Computed values

BiSBr in P3m1, No. 156 | HSE06+D3 | cell volume (3 atoms): 91.66 Å³
wurtzite CdSe in P6_3mc, No. 186 | DFT-PBEsol | cell volume (Z = 2): 112.1 Å³
InSnAu2Sb in P3m1, No. 156 | r2SCAN+SOC | cell volume: 121.4 Å³ | number of atoms in the cell: 5
RhPSe in Pca2_1, No. 29 | DFT-r2SCAN | cell volume (12 atoms): 198.4 Å³